Calculations on CdPtSbO6 [P-31c] with r2SCAN meta-GGA yield an EFG Vzz (Cd) of -1.27 ×10²¹ V/m², an electric field gradient asymmetry η at the cadmium nucleus of 0.00, an EFG Vzz (Sb) of 7.69 ×10²¹ V/m², an electric field gradient asymmetry η at the antimony nucleus of 0.00, an absolute value of eQV_zz/h at the antimony nucleus of 101 MHz and a highest-frequency Sb NQR line of 30.3 MHz.